Compound; Space group; Functional; Unit cell volume [Å³]; Number of atoms in the cell
tetragonal LaYGa2O6; P4/mmm, #123; SevenNet-l3i5 (machine-learned potential); 116.4; 10